Q: What does DFT-r2SCAN give for Ta migration by the interstitial mechanism in HfO2 (P21/c) (monoclinic, charge +2, unpaired electrons: 1)?
A: The migration energy along [1 0 1] is 2.70 eV and the 3D migration energy E<sub>m</sub> (upper bound) is 2.97 eV.

Q: What does DFT (LDA) give for B-type Sc<sub>2</sub>O<sub>3</sub>?
A: The calculated VBM–CBM gap is 3.42 eV.
In the lab, Sc2O3 (Ia-3) shows a band gap of 5.9 eV (single crystal).

Q: What does r²SCAN + SOC give for free holes in hexagonal BeNaSb (No. 194) (remark: The undoped crystal's own electrons and holes change the coefficient by 10 μV/K or more up to 10¹⁸ per cm³ at 900 K, and the second set's often at heavier doping and lower temperature too. Those values hang on the gap, and on giving electrons and holes the same relaxation time. r2SCAN usually makes a gap too narrow. HSE06 gives these bands a gap of 1.27 eV)?
A: The maximum S²σ/τ at 900 K for abs(S) ≥ 100 μV/K is 32 ×10¹⁰ W/(m K² s).

Q: What does DFT-r2SCAN give for monoclinic Zn<sub>3</sub>Sr<sub>3</sub>Si (No. 12)?
A: The unscreened free-carrier plasma energy ħω_p is 2.67 eV, the minimum unscreened ħω_p over polarizations is 1.79 eV, the first (lowest) plasmon energy is 10.98 eV, the plasmonic quality factor −ε<sub>1</sub>/ε<sub>2</sub> at 633 nm is 0.08, the solar-weighted absorptance of an optically thick sample is 47 % and the fraction of daylight transmitted by a 10-nm-thick film is 38 %.

Q: What does rVV10 give for hexagonal MoTiSe<sub>2</sub>Te<sub>2</sub> (No. 187)?
A: The near-Fermi-level density of states (DOS, window half-width ≈ 0.2 eV) is 0.421 states/eV per atom.

Task: estimate the r²SCAN with HSE06 band edges result for Pd on Cu's site in CuPdSbS3 (P212121).
Answer: E<sub>ZPL</sub> (hole capture, initial charge -1) 0.78 eV, E<sub>rel</sub> (h⁺ capture at q = -1) 0.11 eV, average phonon energy for hole capture in charge state -1 20 meV and E<sub>em</sub> (radiative h⁺ capture, initial charge -1) 0.66 eV

Task: estimate the r²SCAN with HSE06 band edges result for V<sub>La</sub> in tetragonal CuLaOSe (No. 129) (at the defect's most favorable μ limit) (remark: further charges may be stable).
Answer: midgap formation energy -0.43 eV

Task: estimate the DFT-PBEsol result for orthorhombic NiFeHfSi<sub>2</sub> (No. 66).
Answer: V/N 13.2 Å3/atom